[r2SCAN+rVV10] CsLuS2 [R-3m]: volume of the unit cell (hexagonal axes, 12 atoms) = 327.5 Å³, volume per atom = 27.29 Å³
[DFT-r2SCAN] Mn3Fe26 [R3m, rhombohedral]: volume of the unit cell (hexagonal axes, 87 atoms) = 1050 Å³
[CHGNet 0.3.0 (machine-learned potential)] Te2MoO9 [P4/mmm, tetragonal]: volume of the unit cell = 170.3 Å³, number of formula units Z = 1, volume per atom = 14.19 Å³
[DFT-r2SCAN] CrRh2Se4 [C2/m]: volume of the unit cell (Z = 2) = 269.9 Å³, volume per atom = 19.28 Å³
[r2SCAN+rVV10] Bi2TeSe6 [C2/m]: volume of the unit cell = 554.0 Å³, number of atoms in the cell = 18
[DFT-r2SCAN] calcium-ferrite-type CaCo2O4: volume of the unit cell (Z = 4) = 260.1 Å³, volume per atom = 9.290 Å³
[DFT-r2SCAN] SrAu5 [P6/mmm]: volume of the unit cell (6 atoms) = 128.4 Å³
[MACE-MPA-0 (machine-learned potential)] Mg5TiGa2 [C222]: volume of the unit cell = 313.5 Å³, number of atoms in the cell = 16
[r2SCAN+rVV10] MnRhCl6 [C2, monoclinic]: volume of the unit cell = 354.7 Å³, number of formula units Z = 2, volume per atom = 22.17 Å³
[DFT-PBEsol] NiCo3Ag3Cu [P-4m2, tetragonal]: volume of the unit cell (8 atoms) = 103.1 Å³
[AM05] xenotime ytterbium phosphate: volume of the unit cell (24 atoms) = 282.0 Å³
[r2SCAN+rVV10] RbMgPSe4 [I222]: volume of the unit cell (Z = 2) = 432.0 Å³
[DFT-PBEsol] ZnSiSbAs [I212121, orthorhombic]: volume of the unit cell (16 atoms) = 385.5 Å³
[DFT-PBEsol] Hf3ScGe4Sb4 [P-1, triclinic]: volume of the unit cell (Z = 2) = 487.6 Å³
[r2SCAN+rVV10] Be4Sb5I [I-4, tetragonal]: volume of the unit cell = 501.4 Å³, number of atoms in the cell = 20, volume per atom = 25.07 Å³
[PET-OMat-S (machine-learned potential)] Ta12SnRh3 [Fm-3]: volume of the unit cell = 1124 Å³, number of formula units Z = 4